Computed values

crystal	symmetry	functional	result
ZrHfO<sub>4</sub>	I4<sub>1</sub>/a	DFT (PBEsol)	unit-cell volume (24 atoms) 262.7 Å³; volume per atom 10.94 Å³
Zn5Se4Te	R3m	vdW-DF-cx	unit cell volume (hexagonal axes) 735.1 Å³; number of formula units Z 3; volume per atom 24.50 Å³
Al<sub>2</sub>BiLaO<sub>6</sub>	I-42m	DFT (PBEsol)	cell volume (20 atoms) 216.1 Å³
Ta3Nb2W5	P2/m	r2SCAN meta-GGA	cell volume 167.7 Å³; number of formula units Z 1
B4 ZnO	-	DFT (PBE)	unit cell volume (Z = 2) 49.64 Å³
Cs3TlF6	Fm-3m	r2SCAN meta-GGA	volume of the conventional unit cell (40 atoms) 963.6 Å³
ScLiTe<sub>2</sub>	R-3m	DFT (PBEsol)	volume of the conventional unit cell (hexagonal axes, 12 atoms) 299.2 Å³
WMo2Si6	C222	PET-OMat-S (machine-learned potential)	cell volume V (18 atoms) 244.0 Å³; volume per atom 13.56 Å³